Simulation summary

Crystal & Symmetry & Method & Result \\
\hline
BaSc$_2$Te$_4$O$_{12}$ & P$\bar{1}$ & MACE-MPA-0 (machine-learned potential) & volume of the conventional unit cell 338.1 Å³; number of atoms in the cell 19 \\
WSSe & R3m & optB88-vdW & unit cell volume (hexagonal axes, 9 atoms) 178.4 Å³ \\
LiSnN & R3m & vdW-DF-cx & volume of the unit cell (hexagonal axes, 18 atoms) 272.7 Å³ \\
Y$_2$Pd$_3$ZnSi$_4$ & P$\bar{4}$m2 & HSE06 hybrid DFT & unit cell volume 170.3 Å³; number of atoms in the cell 10 \\
PdAuAgIn & I$\bar{4}$m2 & r2SCAN meta-GGA & unit cell volume 139.2 Å³; number of formula units Z 2 \\
Cu$_2$Al$_7$ & P$\bar{3}$1m & r2SCAN meta-GGA & cell volume V (Z = 1) 133.6 Å³; volume per atom 14.84 Å³ \\
TiNi$_3$In$_2$ & P4/mmm & r²SCAN+SOC & unit cell volume 87.26 Å³; number of formula units Z 1; volume per atom 14.54 Å³ \\
YAg$_6$Al$_2$ & P4/mmm & r2SCAN meta-GGA & unit cell volume 168.8 Å³; number of atoms in the cell 9 \\
NiCuAl$_2$ & P4/mmm & PET-OMat-S (machine-learned potential) & unit cell volume 50.31 Å³; number of formula units Z 1; volume per atom 12.58 Å³ \\
Te & Pm-3m & PBE+D3(BJ) & cell volume 31.19 Å³; number of atoms in the cell 1 \\
LaYOsMg & F$\bar{4}$3m & GGA-PBE & unit cell volume 381.8 Å³; number of formula units Z 4 \\
fluorite ceric oxide & - & SevenNet-0 (machine-learned potential) & cell volume V 163.2 Å³; number of formula units Z 4 \\